rhombohedral FeZn₂O₃F [R-3c]; PBE+U; net magnetic moment per formula unit 0.00 μB
LuFeB4 [Pbam]; PBE; magnetic moment per formula unit 0.00 μB
MnSi2B2O8 [P-1]; r²SCAN+U (remark: the magnetic order is undecided); magnetic moment 5.00 μB/formula unit
trigonal manganese disulphide [P-3m1]; HSE03 (remark: other calculations of this phase find no net moment); magnetic moment 3.0 μB/formula unit
L10 iron platinum [P4/mmm]; r²SCAN+SOC; total spin moment per formula unit 3.53 μB
tetragonal Y₂SbO₂ [I4/mmm]; r2SCAN; net magnetic moment per formula unit 0.00 μB
tetragonal palladium monoselenide [P4₂/m]; r2SCAN; net moment 0.00 μB per formula unit
β-NaVO3 [Pnma]; r2SCAN; total magnetic moment 0.00 μB per formula unit
Ba3CeSe7 [Imm2]; r²SCAN+rVV10; total magnetic moment per formula unit 0.00 μB
rhombohedral Ta₄TeSe₄S₃ [R3m]; r²SCAN+D4; net moment 0.00 μB/formula unit
rhombohedral PaLaO₄ [R-3m]; r2SCAN; net moment per formula unit 0.00 μB
monoclinic tungsten(IV) oxide; vdW-DF3-opt2; total spin moment per formula unit 0.00 μB